First-principles data

- Sr3LuNiO6 (R-3c, no. 167): r2SCAN meta-GGA volume of the unit cell (hexagonal axes, Z = 6) 901.6 Å³
- TlFeSe2 (C2/m): MACE-MPA-0 (machine-learned potential) (remark: not the ground state; doubtful: it relaxed to a cell whose proportions differ from the given one's by over 8%) volume of the conventional unit cell 408.3 Å³, number of formula units Z 4
- TaNbC (Fmmm, no. 69): SevenNet-l3i5 (machine-learned potential) unit-cell volume 317.4 Å³, number of atoms in the cell 24, volume per atom 13.22 Å³
- Mg3Al2Se6 (R-3m, no. 166): r2SCAN+rVV10 cell volume V (hexagonal axes) 746.8 Å³, number of formula units Z 3
- VSe2 (P6_3mc, no. 186): rVV10 volume of the conventional unit cell 125.7 Å³, number of atoms in the cell 6
- In3Al3As3N2Sb (Cm, no. 8): DFT (PBEsol) unit cell volume 505.6 Å³, number of formula units Z 2
- MgZrF6 (Fm-3m): SevenNet-0+D3(BJ) (machine-learned potential) volume of the unit cell 522.1 Å³, number of formula units Z 4
- D0a TaNi3: DFT (PBEsol) cell volume V (8 atoms) 95.07 Å³, volume per atom 11.88 Å³
- Na4CuAgCl6 (Cmmm, no. 65): MACE-MPA-0 (machine-learned potential) unit cell volume 530.2 Å³, number of atoms in the cell 24
- calcite CaCO3: optB86b-vdW cell volume V (hexagonal axes) 367.2 Å³, number of atoms in the cell 30, volume per atom 12.24 Å³
- ordered YSc0.5In0.5N2 (R3m, no. 160): PET-OMAD-S (machine-learned potential) unit cell volume (hexagonal axes, 24 atoms) 312.9 Å³
- Mg2Cu3Zn3 (Amm2): r2SCAN meta-GGA cell volume (16 atoms) 228.4 Å³, volume per atom 14.28 Å³